Computed values

formula  space group  case  method  result
Sc3Si5  No. 189  -  r²SCAN  energy above hull (E_hull) 26 meV atom⁻¹; cohesive energy (E_coh) 5.05 eV/atom; density of states at the Fermi level 0.40 per eV per atom; γ_band 7.52 mJ/(mol K²); theoretical density 3.42 g/cm3
FeIr3  No. 221  -  r²SCAN  isobaric heat capacity at 300 K 100.0 J/(mol K); gravimetric heat capacity (T = 300 K) 0.158 J/(g K); electronic heat capacity 2.8 J/(mol K)
V3Pt5  No. 123  -  PBEsol+DMFT  Sommerfeld coefficient γ 19.576 mJ/(mol K²)
Mn4Cu2Ga3  No. 187  -  r²SCAN  energy above hull (E_hull) 39 meV atom⁻¹; cohesive energy (E_coh) 3.41 eV/atom; density of states at the Fermi level 0.44 per eV per atom; γ_band 9.45 mJ/(mol K²); theoretical density 7.34 g/cm3
Ti2VGa  Ama2  -  r²SCAN  energy above hull (E_hull) 42 meV atom⁻¹; cohesive energy (E_coh) 4.52 eV/atom; density of states at the Fermi level 0.82 per eV per atom; γ_band 7.76 mJ/(mol K²); theoretical density 5.78 g/cm3
Ta3Ru2  No. 166  -  r2SCAN, harmonic  upper edge divided by lower edge of the lowest-frequency gap in the r2SCAN phonon spectrum (set to 1 without a gap) 1; zero-point energy (r2SCAN) 27.1 meV atom⁻¹; S_vib(298 K, r2SCAN) 177.5 J/(mol K)
HoCo2Si2  No. 139  -  r²SCAN  energy above hull (E_hull) 0.0 meV atom⁻¹; density of states at the Fermi level 0.42 per eV per atom; γ_band 4.90 mJ/(mol K²); theoretical density 7.90 g/cm3
Ru4FeAl3  P4/mmm  -1.5% uniaxial strain along [001]  PBEsol+DMFT  Sommerfeld coefficient γ 22.856 mJ/(mol K²)